DFT results

According to r2SCAN+U, orthorhombic titanium tantalum oxide TiTaO₄ (space group Cmmm, no. 65) has a formation energy of -3.19 eV atom⁻¹.

According to r²SCAN, tetragonal potassium gold oxide K₃AuO₂ (space group P4₂/mnm, no. 136) has a formation energy of -1.15 eV atom⁻¹.

According to r2SCAN+rVV10, rhombohedral BaTi(BO₃)₂ (space group R3̄, no. 148) has a formation energy of -3.09 eV atom⁻¹.

According to r²SCAN, BaTi3Ga5 (space group P4/mmm) has a formation energy of -0.35 eV atom⁻¹.

According to GGA-PBEsol, rhombohedral Pd-Sn compound Pd₅Sn (space group R32, no. 155) has a formation energy of -0.36 eV atom⁻¹.

At the r²SCAN level, tetragonal Ti-Rh-Ir compound Ti₄RhIr₃ (space group I4/mmm, no. 139) shows a formation energy of -0.91 eV atom⁻¹.

According to DFT-LDA, TaAl2C2 (space group P63/mmc) (remark: doubtful: it includes the strain energy of another functional's geometry) has a formation energy of -0.22 eV atom⁻¹.

According to PET-MAD-S 1.6 (machine-learned potential), tetragonal MgGeS₂ (space group P4/mmm, no. 123) has a formation energy of -0.92 eV atom⁻¹.